DFT results

1. Al2Cu [Pmmm]: PBEsol lowest ω_opt(Γ) (< 0 if imaginary) 97.27 cm-1
2. In3AlSe6 [R3], -1.5% biaxial strain in the (0001) plane: PBEsol lowest ω_opt(Γ) (< 0 if imaginary) 48.38 cm-1
3. Zr2TiAu [P42/mmc, no. 131]: PET-MAD-S 1.6 (machine-learned potential) lowest ω_opt(Γ) (< 0 if imaginary) 77.97 cm-1
4. Cs2NaRhI4Br2 [C2/m, no. 12]: r2SCAN lowest ω_opt(Γ) (< 0 if imaginary) 23.00 cm-1, direction-averaged optical dielectric constant 3.682, long-wavelength index of refraction (isotropic average) 1.919
5. wolframite-type scandium tantalate, +1.5% biaxial strain in the (010) plane: r2SCAN lowest ω_opt(Γ) (< 0 if imaginary) 112.3 cm-1
6. GaZn2SbSO5 [P1]: MACE-MPA-0+D3(BJ) (machine-learned potential) lowest ω_opt(Γ) (< 0 if imaginary) 73.22 cm-1
7. BaSbO3 [R-3, no. 148], on the lattice of BaBiO3: PBEsol lowest ω_opt(Γ) (< 0 if imaginary) 29.42 cm-1
8. Sr2MgSb2 [Cmc21, no. 36], -0.8% uniaxial strain along [001]: HSE06 lowest ω_opt(Γ) (< 0 if imaginary) 60.37 cm-1